Calculated properties

C14H38N4NiO10 (P-1) | HSE06 | calculated least direct gap: 2.83 eV
GaZr₆P₂ (No. 189) | r2SCAN | mean Bader basin volume (Zr): 17.3 Å³ | mean Bader basin volume (Ga): 21.8 Å³ | mean Bader basin volume (P): 24.2 Å³
CsCl-type ZnSc | PET-OMAD-S (machine-learned potential) | shear modulus (Hill average): 41.21 GPa | Young's modulus (Hill average): 104.5 GPa | elastic constant C11: 103.5 GPa | elastic constant C12: 60.57 GPa | elastic constant C44: 63.71 GPa | Poisson's ratio (Hill average): 0.267
wolframite-type VInO₄ (No. 13) | r2SCAN (remark: elastically unstable) | elastic constant (C11): 300 GPa | elastic constant (C12): 135 GPa | elastic constant (C13): 150 GPa | elastic constant (C22): 233 GPa | elastic constant (C23): 115 GPa | elastic constant (C33): 318 GPa
Rb2NbBr4Cl2 (I4/mmm) | r2SCAN+rVV10 | electron density of states mass: 2.8 m_e | effective density of conduction states at 300 K: 1.2e+20 per cm³ | distance to the next conduction band of its spin: 0.05 eV | hole mass: 18 m_e | hole density of states mass: 9.8 m_e | effective density of valence states at 300 K: 7.7e+20 per cm³
Pd₄YLa (No. 63) | r2SCAN | bulk modulus: 104 GPa
AlFeZr₄ (No. 124) | r2SCAN | states at the Fermi level: 0.95 per eV per atom
BaTe₃ (No. 113), F substituting for Te (FTe), site 4e at 0.2 0.7 0.5, in the growth that favours it most | r2SCAN+rVV10 with HSE06 band edges | formation energy with Fermi level in mid gap: 1.46 eV
rutile CrO₂ | r2SCAN | shear modulus: 125 GPa | Young's modulus: 321 GPa
RbBr·H₂O (No. 51) | r2SCAN+rVV10 | layer spacing in the crystal: 5.47 Å | shortest contact between layers: 2.35 Å
NbCaO₃ (No. 161) | HSE06 | sizes of the largest moments within atomic spheres (Nb): 0.48 μB
RuIrCaSi₂ (No. 119) | PET-OMAD-S (machine-learned potential) | shear modulus (Hill average): 73.57 GPa | Young's modulus (Hill average): 185.4 GPa | elastic constant C11: 249.2 GPa | elastic constant C12: 87.53 GPa | elastic constant C13: 83.60 GPa | elastic constant C33: 170.3 GPa